DFT results

When orthorhombic AcMg2Cu (#63) is calculated with Eliashberg theory (on r2SCAN's linear response, with PBEsol's spin-orbit correction), the Sommerfeld coefficient γ in r2SCAN, with any correction for spin-orbit coupling is 6.78 mJ/(mol K²), the superconducting temperature by anisotropic Eliashberg theory in r2SCAN, with any correction for spin-orbit coupling is 0.0 K, the electron-phonon coupling λ is 0.35, the superconducting temperature by isotropic Eliashberg theory in r2SCAN, with any correction for spin-orbit coupling is 0.0 K, the product of λ and the phonons' mean square energy in r2SCAN, with any correction for spin-orbit coupling is 74 meV² and the logarithmic mean energy of the phonons that couple in r2SCAN, with any correction for spin-orbit coupling is 10.1 meV.
We ran r2SCAN with the coupling to phonons on Zr2CS (R-3m) (spin-orbit: if heavy) and found that its Sommerfeld coefficient γ in r2SCAN, with any correction for spin-orbit coupling is 4.10 mJ/(mol K²).
When LiMgB2 (R3m) (spin-orbit: if heavy) is calculated with r2SCAN with the coupling to phonons, the Sommerfeld coefficient γ in r2SCAN, with any correction for spin-orbit coupling is 4.89 mJ/(mol K²).
When tetragonal KSrNb2O6 (#123) is calculated with r2SCAN with the coupling to phonons, the Sommerfeld coefficient γ in r2SCAN, with any correction for spin-orbit coupling is 5.18 mJ/(mol K²).